First-principles data

1. Mg$_2$AuIn (space group P4/mmm): optB88-vdW unit-cell volume (4 atoms) 81.32 Å³
2. AlTiTaO$_6$ (space group Pc): r2SCAN conventional cell volume 185.6 Å³, number of atoms in the cell 18
3. Ga$_2$Al$_5$As$_4$Bi$_3$ (space group R3m): r2SCAN conventional cell volume (hexagonal axes, Z = 3) 1117 Å³
4. Nb$_4$WSi$_3$ (space group I4/mcm): r2SCAN conventional cell volume (Z = 4) 500.2 Å³
5. Ba$_2$LuSbO$_6$ (space group Fm$\bar{3}$m): optB88-vdW unit cell volume (Z = 4) 594.6 Å³, volume per atom 14.87 Å³
6. YSc$_2$InN$_4$ (space group I$\bar{4}$m2): MACE-MPA-0 (machine-learned potential) cell volume V 203.3 Å³, number of formula units Z 2
7. TaCoNiTi (space group F-43m): MS2 (remark: doubtful: the cells may be in different spin or electronic states, so their differences needn't come from the stated change) unit cell volume (16 atoms) 222.3 Å³
8. TaRu$_3$ (space group Pm$\bar{3}$m): r2SCAN unit cell volume 58.30 Å³, number of atoms in the cell 4
9. CaHAs (space group Pnma): PET-MAD-S 1.6 (machine-learned potential) volume of the conventional unit cell (Z = 4) 227.9 Å³, volume per atom 18.99 Å³
10. Cs$_2$NaScF$_6$ (space group Fm$\bar{3}$m): CHGNet 0.3.0 (machine-learned potential) volume of the unit cell 727.3 Å³, number of atoms in the cell 40, volume per atom 18.18 Å³
11. PrMg$_2$Ni$_9$ (space group R$\bar{3}$m): r2SCAN unit cell volume (hexagonal axes) 480.2 Å³, number of atoms in the cell 36
12. TiMo$_2$PtS$_8$ (space group P3m1): GFN1-xTB (tight binding) (remark: doubtful: it relaxed to a cell whose proportions differ from the given one's by over 8%) unit cell volume 208.1 Å³, number of atoms in the cell 12